At the r2SCAN level, Co3Fe5 [Imm2] shows a net magnetization of 2.46 T and a spin polarization of the density of states at the Fermi level of -29 %.
According to PET-MAD-S 1.6 (machine-learned potential), SnGeSiC7 [Cm] has a bulk modulus of 237 GPa.
At the r2SCAN+rVV10 level, Ca5PoSe4 [I4/m] shows an avg. Bader vol. (Ca) of 14.1 Å3, an avg. Bader vol. (Po) of 47.3 Å3 and an avg. Bader vol. (Se) of 39.2 Å3.
At the r2SCAN level, a dilute W solute in Pd [Fm-3m] (remark: it replaces Pd) shows an enthalpy of dissolution of the solute from its elemental form of -0.96 eV, an enthalpy of dissolution per solute atom at saturation of 0.00 eV, a relaxation volume ΔV_rel of -1.5 Å³ per solute atom and a magnetic moment of the solute atom of -0.1 Bohr magnetons.
At the r2SCAN shifted to the HSE06 gap level, Cs2TiF6 [Fm-3m] shows a refractive index in the long-wavelength limit of 1.50, an ε_inf of 2.25, an index of refraction n for 589 nm light of 1.51, an Abbe's number of 63, an optical absorption edge at 1 μm⁻¹ (direct transitions only) of 7.38 eV and a calculated absorption edge offset above E_g of 0.03 eV.
According to HISS, SnAlLa [P-6m2] has a lowest optical-branch frequency at the BZ center (negative for an imaginary mode) of -65.94 cm⁻¹.
At the DD-r2SCANH+SOC level, PdRb2H4 [P42/mnm] shows a calculated band gap E_g of 6.10 eV.
According to r2SCAN, a complex of an O vacancy and an interstitial H atom (V_{O}–H_{i}) in zircon-type ZrSiO4 has a metastable transition level ε(2+/3+) measured from the VBM of 2.90 eV and a metastable acceptor ionization energy (−/0) of 4.48 eV.